When melt-quenched amorphous silicon aluminum oxynitride (Si0.52Al0.48O1.237N0.349) is calculated with r²SCAN (remark: a learned potential made the glass), the formation energy per atom (ΔE_f) is -2.521 eV per atom.

When melt-quenched amorphous silicon scandium tantalum oxynitride (Si0.68Sc0.26Ta0.06O1.222N0.452) is calculated with r²SCAN (remark: a learned potential made the glass), the formation energy per atom (ΔE_f) is -2.531 eV per atom.

We ran r2SCAN+D3 on amorphous Ge22Ga11Se67 (remark: a learned potential made the glass) and found that its formation energy per atom (ΔE_f) is -0.275 eV per atom.

When melt-quenched amorphous Al0.7Ta0.24Si0.06Ox is calculated with r²SCAN (remark: a learned potential made the glass), the formation energy per atom (ΔE_f) is -3.062 eV per atom.

When melt-quenched amorphous Si0.74Sc0.26Ox is calculated with r²SCAN (remark: a learned potential made the glass), the formation energy per atom (ΔE_f) is -3.076 eV per atom.

We ran r2SCAN+D3 on melt-quenched amorphous S0.6Ge0.25Ga0.15 (remark: a learned potential made the glass) and found that its formation energy per atom (ΔE_f) is -0.419 eV per atom.

We ran r²SCAN on melt-quenched amorphous Si0.43Ta0.39Mg0.18Ox (remark: a learned potential made the glass) and found that its formation energy per atom (ΔE_f) is -2.927 eV per atom.

We ran r²SCAN on melt-quenched amorphous La0.46Si0.3Al0.24Ox (remark: a learned potential made the glass) and found that its formation energy per atom (ΔE_f) is -3.368 eV per atom.